formula & space group & theory & unit cell volume [Å³] & number of formula units Z & volume per atom [Å³] \\
\hline
AgAuSn & I4mm, #107 & SevenNet-0 (machine-learned potential) & 123.6 & 2 & 20.61 \\